Computed values

| Compound | Space group | Case | Functional | Remark | Result |
|---|---|---|---|---|---|
| Ga2Ge5Y4 | P2/m | - | DFT-r2SCAN | - | unscreened plasma energy of free electrons 3.87 eV; least unscreened plasma energy over polarisations 3.20 eV; lowest plasmon 14.96 eV; plasmonic quality −ε1/ε2 at 633 nm 0.06; sunlight absorbed by an opaque piece 44 %; daylight through a 10 nm film 21 % |
| Br6Tl3Zr | P21/c | - | r²SCAN+rVV10 | - | sizes of spin moments (with spin-orbit coupling, Zr) 0.58 μB; net spin moment (with spin-orbit coupling) 0.99 μB per formula unit |
| C2TaV3Zn2 | P3m1 | - | DFT-PBEsol | doubtful | resistivity from phonons at 300 K (in the basal plane) 90.32 μΩ cm; resistivity from phonons at 300 K (along c) 108.4 μΩ cm; electron-phonon coupling constant λ 0.435; electrons' mean free path at 300 K 3.784 nm |
| AlInSb2 | R3m | ε_biax = +2% in the (0001) plane | mBJ | - | mean electron effective mass 0.07 m_e |
| CaLaNO | P4/mmm | - | DFT-r2SCAN | - | electron Frohlich coupling 1.57; electron polaron binding 99 meV; electron polaron mass 0.55 m_e; hole Frohlich coupling 2.03; hole polaron binding 129 meV; hole polaron mass 0.98 m_e |
| BaCuO6Si2 | I41/acd | 600 K | DFT-r2SCAN | - | frequency below which heat is carried (50%) 138 cm-1; frequency below which heat is carried (90%) 443 cm-1 |
| MnO6RuZn | P42nm | - | r²SCAN+U shifted to the HSE06 gap | - | refractive index at long wavelengths 3.60; electronic permittivity 12.9; refractive index at 589 nm 3.90; birefringence at long wavelengths 0.086; birefringence at 589 nm 0.463; onset of direct absorption at 1 per μm 1.23 eV |
| K5P2Rb | P3m1 | biaxially strained by +1.5% in the (0001) plane, cell otherwise fixed | Hartree-Fock | - | energy relative to the unstrained cell 1.967 meV/atom; mean in-plane stress, positive in tension 0.510 GPa |
| Bi2IO4Tm | P4/mmm | - | r²SCAN shifted to the HSE06 gap | - | refractive index at long wavelengths 2.41; electronic permittivity 5.80; refractive index at 589 nm 2.55; birefringence at long wavelengths 0.068; birefringence at 589 nm 0.085; onset of direct absorption at 1 per μm 2.78 eV |
| AgSn3Y3 | C2/m | - | DFT-r2SCAN | - | elastic constant (C11) 129 GPa; elastic constant (C12) 45.9 GPa; elastic constant (C13) 31.0 GPa; elastic constant (C22) 119 GPa; elastic constant (C23) 60.5 GPa; elastic constant (C33) 127 GPa |
| Ba6P3Sb | I-42d | - | r²SCAN+rVV10 | - | density 4.66 g/cm³; energy above competing phases 30 meV/atom; cohesive energy 3.92 eV/atom |
| As2CaCoMn | Cm | - | DFT-r2SCAN | - | quadrupole coupling size (Mn) 11.7 MHz; highest NQR line (Mn) 3.15 MHz; field gradient Vzz (Co) 2.08 ×10²¹ V/m²; field gradient's asymmetry (Co) 0.47; quadrupole coupling size (Co) 21.1 MHz; highest NQR line (Co) 4.43 MHz |
| a-Si40N40O20 | - | Pb_Si | DFT-HSE06 | this method missed its lab check in oxides; a learned potential made the glass; only 3 of 6 sites gave a value | standard deviation over sites of the vertical level above valence band (charge -2 to -1) 0.70 eV |
| PdAgZn14 | P4/mmm | - | DFT-r2SCAN | - | reflectance (450 nm) 72 %; reflectance (550 nm) 81 %; reflectance (633 nm) 81 %; reflectance (650 nm) 81 % |
| B3 BeSe | - | ε_biax = -2% in the (111) plane | GLLB-SC | - | hole mass (harmonic mean over directions) 0.382 m_e |
| CrRh9V2 | P4/mmm | - | DFT-r2SCAN | - | magnetisation 0.14 T; spin polarisation at Fermi level 31 % |